{"compound": "Sc4RhZn2In", "space_group": "R-3m", "method": "r²SCAN", "reflectance (450 nm) [%]": 42, "reflectance (550 nm) [%]": 45, "reflectance (633 nm) [%]": 46, "reflectance (650 nm) [%]": 47}
{"compound": "BaBiSbO6", "space_group": "P-31c", "system": "fluorine atom occupying an oxygen lattice site (F(O))", "method": "HSE06", "remark": "further charges may be stable", "transition level above valence band (+1/0) [eV]": 2.52, "transition level below conduction band (+1/0) [eV]": 0.84, "transition level above valence band (0/-1) [eV]": 2.84, "transition level below conduction band (0/-1) [eV]": 0.52}
{"compound": "MgCrSi2O6", "space_group": "C2/c", "method": "r2SCAN+U", "mean Bader charge (Mg) [e]": 1.77, "mean Bader charge (Cr) [e]": 1.50, "mean Bader charge (Si) [e]": 3.33, "mean Bader charge (O) [e]": -1.66}
{"compound": "RaFe2AmO5", "space_group": "P4/nmm", "method": "r2SCAN+U", "hole mass (in the ab plane) [m_e]": 18, "hole mass (along c) [m_e]": 41}
{"compound": "InSbSe", "space_group": "Pm", "system": "antimony vacancy (V(Sb)), Wyckoff site 1a, (x, y, z) = (0.2, 0, 0.39), atomic chemical potentials minimizing the defect formation energy", "method": "r2SCAN+rVV10 with HSE06 band edges", "formation energy with Fermi level in mid gap [eV]": 1.43}
{"compound": "I4/mmm Pt2Si(100) on P-3m1 BaMg2Bi2(10-11)", "method": "r2SCAN+rVV10", "shortest distance across [Å]": 2.68, "interface dipole [eV]": 2.17}
{"compound": "orthorhombic Ba2PdF6(100) on a tetragonal FeGa3(001) substrate", "method": "r2SCAN+rVV10 with HSE06 band edges", "valence offset (film less substrate) [eV]": -2.42, "conduction offset (film less substrate) [eV]": 0.69}
{"compound": "CaRh3Ga2", "space_group": "P6/mmm", "method": "r²SCAN", "colour CIELAB (L*)": 83, "colour CIELAB (a*)": -5, "colour CIELAB (b*)": 6, "colour CIELAB (C*)": 8}